Computed values

According to r2SCAN with HSE06 band edges, a substitutional C impurity at the O site (C_O) in wolframite-type MgMoO4 in P2/c (site 4g at 0.28 0.39 0.06) (remark: further charges may be stable) has a transition level above valence band (+4/+3) of 2.09 eV, a transition level below conduction band (+4/+3) of 1.85 eV, a transition level above valence band (+3/+2) of 2.79 eV, a transition level below conduction band (+3/+2) of 1.15 eV, a transition level above valence band (+2/+1) of 2.81 eV and a transition level below conduction band (+2/+1) of 1.13 eV.

According to r²SCAN, Na3Ca2PdO6 in C2/m has a nearest neighbours (Pd–O) of 2.01 Å, a nearest neighbours (Ca–O) of 2.32 Å and a nearest neighbours (Na–O) of 2.33 Å.

At the r²SCAN level, interstitial He in Zr5O2N in C2/c shows a binding energy of one added He atom of -2.65 eV, a volume that one added He atom takes up of 5.0 Å³ and a change of the cell's net moment with one He atom added of 0.00 μB.

According to r²SCAN, wurtzite GaAs (remark: signs depend on the cell's orientation) has a piezoelectric stress coefficient (e15) of 0.07 C/m², a piezoelectric stress coefficient (e31) of 0.09 C/m² and a piezoelectric stress coefficient (e33) of -0.31 C/m².

According to r2SCAN with HSE06 band edges, ZrIr2 on a Si(110) substrate (remark: this method failed its lab check) has an electron barrier of 0.41 eV and a hole barrier of 0.71 eV.

According to r²SCAN, Ba3Ga2NbO9 in P-3m1 has a Curie temperature of 186 K, a mean field temperature of 329 K, a Curie Weiss temperature of 329 K and a magnon bandwidth of 866 meV.

At the HSE06 + SOC level, conduction-band electrons in YTa3O9 in P21/m shows a Seebeck coefficient at 600 K (doping 1e+18 per cm³) of -674 μV/K, a Seebeck coefficient at 600 K (doping 1e+19 per cm³) of -476 μV/K, a Seebeck coefficient at 600 K (doping 1e+20 per cm³) of -284 μV/K and a Seebeck coefficient at 600 K (doping 1e+21 per cm³) of -116 μV/K.

At the r2SCAN+rVV10 level, La6As3P2O in C2/m shows an absorption of a small sphere in water (400 to 700 nm) of 11 μm²/μm³ and an absorption of a small sphere in water (700 to 1350 nm) of 3.5 μm²/μm³.